Computed values

With r²SCAN+U+rVV10, we obtain for FeSnCl4 [P21/c, #14] an iron electric field gradient (V_zz) of 18.3 ×10²¹ V/m², a Fe quadrupolar asymmetry parameter η_Q of 0.05, a tin electric field gradient (V_zz) of -8.45 ×10²¹ V/m² and a Sn quadrupolar asymmetry parameter η_Q of 0.29.
With r2SCAN, we obtain for HfNi9Zn2 [P4/mmm, #123] a rigidity modulus of 84.2 GPa, an elastic modulus of 221 GPa, a transverse contraction ratio of 0.31, a crystal density of 10 g/cm3, an inverse volume compressibility of 194 GPa and a universal elastic anisotropy index of 1.3.